Rh (111)–tetragonal zirconia-structured ZrO₂ (001) interface; r²SCAN+rVV10 with HSE06 band edges; φ_Bn 1.81 eV